Simulation summary

- intermetallic Hf3Au2CuAl3 (P31m), neutral Au-on-Al antisite defect, pure-element reservoirs, 27-atom supercell: MACE-MPA-0 (machine-learned potential) formation enthalpy 0.15 eV
- La2NiCuSi4 (lanthanum nickel copper silicide) (Amm2), neutral Si-on-Ni antisite defect, pure-element reservoirs, 32-atom supercell: r2SCAN+rVV10 formation enthalpy 1.49 eV
- TiSn4S2Se8 (P3m1), neutral S vacancy (site 1 of 2), pure-element reservoirs, 45-atom supercell: PET-MAD-S 1.6+D3(BJ) (machine-learned potential) formation enthalpy 1.71 eV
- Zr3Pd4P4 (zirconium palladium phosphide) (Immm), neutral P vacancy (8-fold site), pure-element reservoirs, 33-atom supercell: DFT-r2SCAN formation enthalpy 2.26 eV
- cubic zinc dioxide, neutral Zn vacancy, under zinc-rich conditions: DFT-r2SCAN formation enthalpy 4.57 eV
- intermetallic HfMn (Fd-3m), neutral Mn vacancy, Wyckoff position 16c at (0, 0, 0), Mn-rich limit: DFT-r2SCAN formation enthalpy 2.20 eV
- La3Ir (Pnma), neutral La vacancy, site 8d at 0.16 0.07 0.68, La-rich: DFT-r2SCAN formation enthalpy 1.98 eV
- Zr3AlC2 MAX phase, neutral C vacancy, under carbon-rich conditions: DFT-r2SCAN formation enthalpy 2.93 eV
- Sn3Ge4SeTe6 (Cm), neutral Se-on-Te antisite (site 6 of 6), 42-atom cell, from the pure elements: vdW-DF-cx (remark: doubtful: it includes the strain energy of another functional's geometry) formation enthalpy -0.26 eV
- CrMn2Al (P4/mmm), neutral Mn-on-Cr antisite, 32-atom cell, from the pure elements: DFT-PBEsol (remark: doubtful) formation enthalpy 0.17 eV
- wurtzite beryllium monoxide, neutral O vacancy, under oxygen-rich conditions: DFT-r2SCAN formation enthalpy 8.01 eV
- Zr2VNi3 (R-3m), neutral Zr-on-V antisite, 24-atom cell, from the pure elements: DFT-PBEsol formation enthalpy 0.48 eV